{"formula": "orthorhombic Sb2Te2Se", "sg": "Immm", "xc": "MACE-MPA-0 (machine-learned potential)", "E_f [eV per atom]": -0.13}
{"formula": "monoclinic Hf2TiS4Se2", "sg": "C2/m", "case": "nanosheet, 1 layer thick", "xc": "LDA", "remark": "doubtful: it includes the strain energy of another functional's geometry", "E_f [eV per atom]": -1.52}
{"formula": "Sc4MgPdGa2", "sg": "R-3m", "xc": "r2SCAN", "E_f [eV per atom]": -0.60}
{"formula": "monoclinic ordered Cd0.5Zn0.5O", "sg": "Cm", "xc": "r2SCAN", "E_f [eV per atom]": -1.35}
{"formula": "tetragonal CoPd4Ni2Ag", "sg": "P4mm", "xc": "MACE-MPA-0 (machine-learned potential)", "E_f [eV per atom]": 0.03}
{"formula": "cubic CrMn2Cu", "sg": "Fm-3m", "xc": "PET-OMat-S (machine-learned potential)", "E_f [eV per atom]": 0.11}
{"formula": "scheelite-type calcium selenate", "xc": "r2SCAN", "E_f [eV per atom]": -1.81, "experimental value": "CaSeO4 (phase not stated): formation enthalpy -265.25 kcal/mol (298 K)"}
{"formula": "orthorhombic Ti5VGa6", "sg": "Immm", "xc": "r2SCAN", "E_f [eV per atom]": -0.49}
{"formula": "orthorhombic BiCu2O4", "sg": "Fddd", "xc": "r2SCAN", "E_f [eV per atom]": -0.83}
{"formula": "La2AgSn2", "sg": "P4/mbm", "xc": "r2SCAN+SOC", "remark": "doubtful: it includes the strain energy of another functional's geometry", "E_f [eV per atom]": -0.69}
{"formula": "orthorhombic WTi3CN", "sg": "Amm2", "xc": "optB88-vdW", "E_f [eV per atom]": -0.88}
{"formula": "Li2InGaSe4", "sg": "I-4", "xc": "MACE-MPA-0 (machine-learned potential)", "E_f [eV per atom]": -0.91}